First-principles data

Q: What does r²SCAN give for GdWNiB6 (Imm2)?
A: The density is 8.76 g/cm³, the cohesive energy is 6.40 eV/atom and the states at Fermi level is 0.35 per eV per atom.

Q: What does r2SCAN+rVV10 give for Nb3CP2 (P63/mmc, no. 194)?
A: The density is 6.80 g/cm³, the energy above competing phases is -25 meV/atom, the cohesive energy is 6.86 eV/atom and the states at Fermi level is 0.27 per eV per atom.

Q: What does r2SCAN+rVV10 give for KRu2P2 (I4/mmm, no. 139)?
A: The density is 5.12 g/cm³, the energy above competing phases is -68 meV/atom, the cohesive energy is 4.99 eV/atom and the states at Fermi level is 0.43 per eV per atom.

Q: What does r²SCAN give for VW3C3 (P3m1, no. 156)?
A: The density is 13.86 g/cm³, the energy above competing phases is 125 meV/atom, the cohesive energy is 7.50 eV/atom and the states at Fermi level is 0.47 per eV per atom.